DFT results

Ba4P2S (space group Fd-3m)
functional: r2SCAN+rVV10 shifted to the HSE06 gap
direct absorption at 589 nm: 0.54 per μm
efficiency of an ideal solar cell 0.5 μm thick by direct absorption: 18.1 %

zincblende zinc polonide
functional: r2SCAN+rVV10 shifted to the HSE06 gap
direct absorption at 589 nm: 9.2 per μm
efficiency of an ideal solar cell 0.5 μm thick by direct absorption: 15.4 %

half-Heusler ScPtSb (space group F-43m)
functional: r2SCAN shifted to the HSE06 gap
direct absorption at 589 nm: 19 per μm
efficiency of an ideal solar cell 0.5 μm thick by direct absorption: 20.9 %